KAlSi [P63/mmc] by PBEsol on HSE06 bands+SOC -> orientation-averaged electron mobility at 300 K 201.0 cm2/V·s, electron mobility perpendicular to the c axis at 300 K 256.0 cm2/V·s, electron mobility μe in the c direction at 300 K 90.96 cm2/V·s, isotropically averaged hole mobility (T = 300 K) 36.48 cm2/V·s, basal-plane hole mobility at 300 K 52.93 cm2/V·s, hole mobility μh along [001] at 300 K 3.583 cm2/V·s
ScGaAl2N4 (scandium gallium aluminum nitride) [R3m], (0001) in-plane biaxial strain of +0.75% by PBEsol on HSE06 bands+SOC -> orientation-averaged electron mobility at 300 K 251.5 cm2/V·s, μn (∥ strain plane, avg., 300 K) 262.0 cm2/V·s, out-of-plane electron mobility at 300 K under in-plane strain 230.5 cm2/V·s, isotropically averaged hole mobility (T = 300 K) 23.26 cm2/V·s, μp (∥ strained plane, avg., 300 K) 34.70 cm2/V·s, out-of-plane hole mobility at 300 K (normal to the strain plane) 0.372 cm2/V·s